DFT results

When a neutral Ca self-interstitial in CaPd2Sn (space group P6_3/mmc, hexagonal) (supercell of 32 atoms) is calculated with DFT (r2SCAN), the density of states within about 0.4 eV of the Fermi energy is 0.434 states/eV per atom.
When Cs2NaTlSb2 (space group Ibam, orthorhombic) is calculated with r²SCAN shifted to the HSE06 gap + SOC, the long-wavelength limit of the optical refractive index n∞ is 3.08, the high-frequency dielectric constant ε∞ is 9.49, the 589 nm refractive index is 3.17, the static electronic birefringence is 0.374, the birefringence (λ = 589 nm) is 0.801 and the lowest photon energy with direct absorption coefficient α_dir ≥ 1 μm⁻¹ is 1.02 eV.
When Fe9Al2Ge (space group P-3m1, trigonal) is calculated with DFT (r2SCAN), the density of states within about 0.4 eV of the Fermi energy is 0.435 states/eV per atom, the spin polarization near EF is -24.88 %, the Voigt–Reuss–Hill shear modulus is 70.07 GPa, the E_Hill is 183.6 GPa, the elastic stiffness constant C11 is 301.6 GPa and the elastic stiffness constant C12 is 112.5 GPa.
We ran DFT (r2SCAN) on Ra2ZnF6 (space group I4/mmm, tetragonal) and found that its energy above the convex hull is 0.0 meV atom⁻¹, its cohesive energy is 4.69 eV per atom, its ρ is 7.29 g/cm^3 and its formation energy with SOC is -3.609 eV per atom.
We ran r²SCAN+rVV10 on LaAuTe2 (space group P-42_1m, tetragonal) and found that its energy above the convex hull is 166 meV atom⁻¹, its cohesive energy is 4.33 eV per atom, its ρ is 7.76 g/cm^3 and its formation energy with SOC is -1.050 eV per atom.
We ran r²SCAN shifted to the HSE06 gap on La3BeAlS7 (space group P63) and found that its ordinary index no at 589 nm (E ⊥ c) is 2.63 and its refractive index at 589 nm for light polarized along c is 2.58.
When Sc6Se5S (space group P-62m, hexagonal) is calculated with r²SCAN-L, the density of states within about 0.4 eV of the Fermi energy is 0.690 states/eV per atom and the energy of mixing ΔE_mix (reference states: ScS and ScSe, both in space group P63/mmc) is 4.593 meV atom⁻¹.
When C16H12N2O3 (space group P-1, triclinic) is calculated with r²SCAN+rVV10, the DOS effective mass md* of the conduction band is 2.8 m0, the effective density of states in the conduction band at 300 K is 1.2e+20 per cm³, the energy separation to the next conduction band is 0.18 eV, the effective mass (holes) is 5.5 m0, the hole density-of-states effective mass is 5.8 m0 and the Nv at 300 K is 3.5e+20 per cm³.
When Zr9In2Sn (space group P4/mmm, tetragonal) is calculated with DFT (r2SCAN), the absorptive part of the interband relative permittivity at 0.5 eV is 79, the absorptive part of the interband relative permittivity at 0.75 eV is 64, the absorptive part of the interband relative permittivity at 1 eV is 47, the absorptive part of the interband relative permittivity at 1.25 eV is 37, the absorptive part of the interband relative permittivity at 1.5 eV is 29 and the absorptive part of the interband relative permittivity at 2 eV is 20.
We ran Stillinger-Weber (force field) on ordered CdSe0.8Te0.2 (space group R3m, rhombohedral) and found that its lowest zone-center optical phonon frequency (negative if imaginary) is 36.93 cm-1.
We ran r²SCAN+U on the (110) surface of Co(BF4)F (space group C2/c) (ending in F over BF) and found that its surface energy per unit area is 0.23 J m-2.
We ran hybrid DFT (HSE06) on the (10-1) surface plane of Ca3WO6 (space group P2_1/c, monoclinic) (O termination above O, O and Ca, from the bulk band edges) and found that its surface EA is 2.57 eV.
We ran r²SCAN+rVV10 on NiGe(101)/InS(100) (remark: this method failed a lab check: work of separation) and found that its W_sep is 1.37 J m-2.
When a La-for-Sr substitution in Sr3InRhO6 (space group R-3c, rhombohedral) is calculated with r²SCAN with HSE06 band edges (remark: further charges may be stable), the donor level (+/0) above Ev is 2.43 eV and the donor level (+/0) below Ec is 0.89 eV.
When Y3MgO (space group Pm-3m, cubic) is calculated with DFT (r2SCAN), the magnetic moment is 0.00 μB/atom.
When the (110) surface of V2MoCr (space group Fm-3m) (6.3 Å film) is calculated with MACE-MPA-0 (machine-learned potential), the surface energy per unit area is 2.60 J m-2.
We ran DFT (r2SCAN) on LaCuAuGe2 (space group I-4m2, tetragonal) and found that its ρ is 9.26 g/cm^3.
We ran DFT (r2SCAN) on Ti4CoRh3 (space group P4/mmm, tetragonal) and found that its Ti 3d electron count per atom (filled states) is 2.8, its DOS-weighted average of E − EF over occupied Ti 3d states is -2.60 eV, its Co 3d electron count per atom (filled states) is 7.8, its DOS-weighted average of E − EF over occupied Co 3d states is -2.77 eV, its Rh 4d electron count per atom (filled states) is 8.3 and its DOS-weighted average of E − EF over occupied Rh 4d states is -3.55 eV.
We ran r²SCAN+rVV10 on TlAsTe2 (space group R3m, rhombohedral) and found that its Tl 6s electron count per atom (filled states) is 1.9, its occupied Tl 6s band center relative to the valence band maximum is -5.30 eV, its Tl 6p electron count per atom (filled states) is 1.2, its occupied Tl 6p band center relative to the valence band maximum is -4.10 eV, its As 4s electron count per atom (filled states) is 1.9 and its occupied As 4s band center relative to the valence band maximum is -10.53 eV.
We ran r²SCAN+rVV10 on K4AuHI2 (space group P2/m) and found that its principal component of the electric field gradient at the hydrogen site is -0.013 ×10²¹ V/m², its modulus of the hydrogen nuclear quadrupole coupling e²Qq/h is 0.0009 MHz and its highest-frequency H NQR line is 0.0007 MHz.
When CsRb2NpF6 (space group C2/m, monoclinic) is calculated with DFT (r2SCAN), the volume per atom is 24.0 Å^3/atom.
When Ta6MoIr (space group I4/mmm) is calculated with DFT (r2SCAN), the absorptive part of the interband relative permittivity at 3 eV is 20 and the absorptive part of the interband relative permittivity at 5 eV is 13.
We ran r²SCAN+rVV10 on the (001) surface plane of Ruddlesden-Popper Ba3Zr2S7 (space group I4/mmm, tetragonal) (S termination above Ba) and found that its computed forbidden gap width at the crystal surface is 0.63 eV.
When Ca6PdO8 (space group Fm-3m, cubic) (for T = 300 K) is calculated with DFT (r2SCAN), the lattice contribution to the thermal conductivity is 12 W/(m K), the lattice thermal conductivity κl in the absence of isotopic disorder is 13 W/(m K), the phonon thermal conductivity for a grain size of 100 nm is 7.1 W/(m K), the phononic thermal diffusivity is 5.1 mm²/s, the constant-volume volumetric heat capacity ρc_v is 2.41 MJ/(m³ K) and the heat-capacity-weighted anharmonic linewidth (% of frequency) is 1.3.
When ZrCoZnAl (space group F-43m) is calculated with DFT (r2SCAN), the absorptive part of the interband relative permittivity at 3 eV is 18 and the absorptive part of the interband relative permittivity at 5 eV is 11.
We ran optB88-vdW on ZrScRh10 (space group C2/m, monoclinic) (-0.75% [100] uniaxial strain) and found that its density of states within about 0.4 eV of the Fermi energy is 1.148 states/eV per atom.
We ran DFT-PBEsol on a neutral Ag interstitial in Ca3Pd7Ag2 (space group C2/m) (36-atom cell) (remark: doubtful: it relaxed to a cell whose proportions differ from the given one's by over 8%) and found that its density of states within about 0.4 eV of the Fermi energy is 0.456 states/eV per atom.
We ran DFT (r2SCAN) on Au3Ge2Sb2 (space group C2/m) and found that its worst-axis ρ0λ is 24.7 ×10⁻¹⁶ Ω m².
When AuNpO2(TeO3)2 (space group C2/m) is calculated with r²SCAN+rVV10, the layer thickness d (between outermost atomic centres) is 4.82 Å, the centre-to-centre layer separation in the crystal is 5.53 Å and the minimum interlayer atom–atom distance is 2.94 Å.
When Na4P2S6 (space group C2/m, monoclinic) is calculated with DFT (r2SCAN), the C44 is 13.8 GPa, the C55 is 13.4 GPa, the C66 is 14.1 GPa, the C15 is -4.9 GPa, the C25 is 6.1 GPa and the C35 is -1.7 GPa.
We ran r²SCAN+rVV10 on ordered Cs0.4K0.6H (space group C2/m, monoclinic) and found that its enthalpy of formation is -0.29 eV per atom.
We ran DFT (r2SCAN) on F interstitial migration in ZnO (singly negative) (remark: this method missed its lab check) and found that its hopping barrier within the (0 0 1) plane is 0.72 eV.